Computed values

- Ba2PtO4 [Cmmm, orthorhombic]: PBEsol cell volume V 270.1 Å³, number of atoms in the cell 14
- Ba3SrAl8 [P4/mmm, tetragonal]: r2SCAN unit-cell volume 350.9 Å³, number of atoms in the cell 12
- LiHgVO4 [Ima2]: r2SCAN cell volume 344.7 Å³, number of formula units Z 4
- Mn3RhPt4 [Cmmm, orthorhombic]: r2SCAN cell volume V 233.9 Å³, number of atoms in the cell 16, volume per atom 14.62 Å³
- KSr7Cu4(AsO4)7(SO4) [Pm, monoclinic]: r2SCAN+U unit cell volume (52 atoms) 800.8 Å³, volume per atom 15.40 Å³
- Ti2TaVO8 [P1]: PBE unit cell volume 132.0 Å³, number of formula units Z 1
- YMnF7 [P2_1/c, monoclinic]: r2SCAN+U unit cell volume (36 atoms) 469.1 Å³
- B2 cesium hydride: r2SCAN unit cell volume (2 atoms) 55.50 Å³
- Ga6P3As2Sb [Cm, monoclinic]: BLYP+D3 cell volume V 570.9 Å³, number of atoms in the cell 24
- chalcopyrite zinc tin antimonide: SOGGA unit cell volume 490.9 Å³, number of formula units Z 4
- Hg3In2Se5S [R3, rhombohedral]: r2SCAN+rVV10 unit cell volume (hexagonal axes, 33 atoms) 925.6 Å³, volume per atom 28.05 Å³
- tin selenide [Pnma, orthorhombic]: HSE06+D3 unit-cell volume 201.0 Å³, number of atoms in the cell 8, volume per atom 25.12 Å³
- YAlN2 [P3m1, trigonal]: LAK cell volume (Z = 1) 58.08 Å³
- rhodium [R-3m, rhombohedral]: HSE06 volume of the conventional unit cell (hexagonal axes, 9 atoms) 121.8 Å³
- Ga4Al2Sb3As3 [P-4m2, tetragonal]: PBEsol unit cell volume 308.8 Å³, number of formula units Z 1
- Ba2Sr2Zn3F14 [P3, trigonal]: SevenNet-0+D3(BJ) (machine-learned potential) volume of the conventional unit cell (Z = 1) 311.1 Å³
- CaV2O6 [C2/m]: PBEsol unit cell volume (Z = 2) 261.8 Å³
- Ba2AsSbO6 [P4/mmm, tetragonal]: PBEsol unit cell volume 139.7 Å³, number of formula units Z 1
- Lu2Ti2BS3 [P-3m1]: PBE unit cell volume (Z = 1) 131.8 Å³
- SnGeBi4Te8 [C2/m, monoclinic]: rev-vdW-DF2 unit cell volume (28 atoms) 931.6 Å³, volume per atom 33.27 Å³
- In4Ga2PSb5 [P3m1, trigonal]: PBEsol volume of the conventional unit cell (Z = 1) 371.6 Å³
- Ba5Ca6 [Immm, orthorhombic]: r2SCAN volume of the conventional unit cell 1206 Å³, number of atoms in the cell 22
- HfTi5In6 [Immm]: r2SCAN volume of the conventional unit cell (Z = 2) 471.1 Å³, volume per atom 19.63 Å³
- InGa5Sc2N8 [P-42m, tetragonal]: GFN1-xTB (tight binding) volume of the conventional unit cell 190.9 Å³, number of atoms in the cell 16, volume per atom 11.93 Å³
- CuAl2-type chromium diantimonide: CHGNet 0.3.0 (machine-learned potential) unit cell volume 239.6 Å³, number of formula units Z 4
- LaIrRhPt3 [Imma, orthorhombic]: SevenNet-l3i5 (machine-learned potential) unit cell volume (24 atoms) 448.4 Å³, volume per atom 18.69 Å³
- PdNb2S4Se2 [C2/m, monoclinic]: SCAN+rVV10 unit cell volume (Z = 2) 365.3 Å³, volume per atom 20.29 Å³
- MnFeCo2Ni4 [Pmm2, orthorhombic]: MACE-MPA-0 (machine-learned potential) unit-cell volume (8 atoms) 90.33 Å³, volume per atom 11.29 Å³
- La3PbC [Pm-3m, cubic]: PET-MAD-S 1.6 (machine-learned potential) cell volume V (5 atoms) 140.8 Å³
- Te3Se4 [R-3m]: r2SCAN+rVV10 unit-cell volume (hexagonal axes) 543.5 Å³, number of atoms in the cell 21, volume per atom 25.88 Å³
- Sn2S3Se [Cm, monoclinic]: PBE+D3(BJ) cell volume V (12 atoms) 278.6 Å³
- BaIrSbF [P4/nmm, tetragonal]: r2SCAN volume of the unit cell 180.9 Å³, number of atoms in the cell 8